Simulation summary

1. tetragonal Ca3ZnAg2 (space group P4/mmm): HSE06 volume of the unit cell (6 atoms) 156.4 Å³
2. beta-HgS (space group F-43m): LDA volume of the unit cell 197.5 Å³, number of formula units Z 4, volume per atom 24.69 Å³
3. CaLaFeO4 (space group P4/nmm): r2SCAN+U+rVV10 volume of the unit cell (14 atoms) 181.9 Å³
4. orthorhombic Ti3B4 (space group Immm): r²SCAN volume of the unit cell (14 atoms) 136.1 Å³, volume per atom 9.720 Å³